Calculated properties

formula  symmetry  case  functional  remark  result
cubic CdF2  -  ε_biax = +2.4% in the (001) plane  WC  doubtful  hole eff. mass (directional harmonic avg.) 2.669 m₀
ordered Ga0.5Al0.5N  P3m1, no. 156  ε_biax = -1.2% in the (0001) plane  RPBE  -  hole eff. mass (directional harmonic avg.) 0.582 m₀; strain-induced change in total energy 4.483 meV/atom; average of the two in-plane principal stresses (tension taken as positive) -5.199 GPa